Calculated properties

| formula | space group | case | method | remark | result |
|---|---|---|---|---|---|
| rhombohedral C<sub>3</sub>Mg<sub>2</sub>Ti<sub>5</sub> | R-3m | - | phonons alone in r2SCAN, at 300 K | - | electron mean free path λ at room temperature (r2SCAN) 10.1 nm |
| MgNb2O6 | Pbcn | Mg on Nb's site | r2SCAN with HSE06 band edges | further charges may be stable | unpaired-spin count for q = 0 1; unpaired-spin count for q = -1 0.00; unpaired-spin count for q = -2 1; unpaired-spin count for q = -3 0.00 |
| rhombohedral F<sub>6</sub>Li<sub>2</sub>MgMn | R3 | neutral V<sub>Mg</sub>, 40-atom simulation cell | HSE06 | - | theoretical widest gap in the density of states around E<sub>F</sub> 3.423 eV; cell spin magnetic moment 18 μB; maximum local spin moment 4.426 μB |
| orthorhombic Ir<sub>2</sub>Ni | Immm | - | r2SCAN | - | unscreened plasma frequency 6.32 eV; √⟨v_F²⟩ 4.46 ×10⁵ m/s; interconnect figure of merit ρλ 5.92 ×10⁻¹⁶ Ω m²; lowest plasma frequency ω<sub>p</sub> 5.67 eV; highest plasma frequency ω<sub>p</sub> in any direction 6.90 eV; resistivity–mean free path product along the best axis 5.21 ×10⁻¹⁶ Ω m² |